r2SCAN+rVV10 gives trigonal LiMn2ZrSe6 [P-3m1, #164] a mean net atomic charge of Li from Bader analysis of 0.89 e, a mean net atomic charge of Mn from Bader analysis of 1.18 e, a mean net atomic charge of Zr from Bader analysis of 1.99 e and a mean net atomic charge of Se from Bader analysis of -0.87 e.

r2SCAN+rVV10 predicts that monoclinic CeTe4Br6 [C2/m, #12] has an energy above the convex hull of 68 meV atom⁻¹, a cohesion energy of 2.99 eV per atom, a crystal density of 4.63 g/cm3 and a formation energy with SOC of -0.875 eV per atom.

HSE06+D3 gives HOF [P212121] (at 3 GPa) a lowest optical phonon frequency at Γ (imaginary shown as negative) of 89.20 cm⁻¹.

DFT (r2SCAN) gives tetragonal ReGaSi [I4mm, #107] a volume per atom of 13.6 Å^3/atom.